Simulation summary

When Au1 O2 Sc1 [No. 194] is calculated with r²SCAN, the electrons per atom (filled shells, Au 5d) is 9.5, the band centre from the valence band top (filled shells, Au 5d) is -2.85 eV, the electrons per atom (filled shells, Sc 3d) is 1.2, the band centre from the valence band top (filled shells, Sc 3d) is -4.41 eV, the electrons per atom (filled shells, O 2p) is 5.0 and the band centre from the valence band top (filled shells, O 2p) is -4.24 eV.
We ran r²SCAN on Mn4 P4 Ta5 [No. 87] and found that its electrons per atom (filled shells, Ta 5d) is 4.2, its band centre from the Fermi level (filled shells, Ta 5d) is -3.39 eV, its electrons per atom (filled shells, Mn 3d) is 5.9, its band centre from the Fermi level (filled shells, Mn 3d) is -2.55 eV, its electrons per atom (filled shells, P 3p) is 3.6 and its band centre from the Fermi level (filled shells, P 3p) is -5.89 eV.